With DFT-r2SCAN, we obtain for ScY3Ag2 (P4/mmm) (on the lattice of LaY3Ag2) a ρph(300 K) in the ab plane of 46.01 micro-ohm cm, a phonon resistivity ρph parallel to c at room temperature of 152.3 micro-ohm cm, a λ of 0.541 and an electronic mean free path ℓ at room temperature of 2.714 nm.

With DFT-PBEsol, we obtain for hexagonal C2MoSc (P6_3/mmc, hexagonal) (remark: doubtful) a ρph(300 K) in the ab plane of 82.03 micro-ohm cm, a phonon resistivity ρph parallel to c at room temperature of 177.1 micro-ohm cm, a λ of 2.451 and an electronic mean free path ℓ at room temperature of 1.293 nm.